DFT results

- Pna21 MgGeN2(010) on F-43m AlP(110): r2SCAN+rVV10 ideal work of separation (W_sep) 1.67 J m⁻², minimum interfacial distance 1.75 Å, interfacial dipole -0.72 eV
- TiO2(101) [P42/mnm] covered by tetragonal Bi2O2Te(112), coincidence cell 2: r2SCAN+rVV10 ideal work of separation (W_sep) 0.438 J m⁻², minimum interfacial distance 2.43 Å, interfacial dipole -0.283 eV
- orthorhombic PtGe(101) covered by bcc Cr(111): r2SCAN+rVV10 ideal work of separation (W_sep) 3.71 J m⁻², minimum interfacial distance 2.47 Å, Φ(Cr) − Φ(PtGe) -1.13 eV
- V(110) in contact with X1 oxyorthosilicate-structured La2SiO5(−101): r2SCAN+rVV10 (remark: this method failed a lab check: a work of adhesion's change between two substrates) separation work 1.69 J m⁻², adhesion energy Wad (capped at twice the metal's surface energy) 1.69 J m⁻², θc 115 deg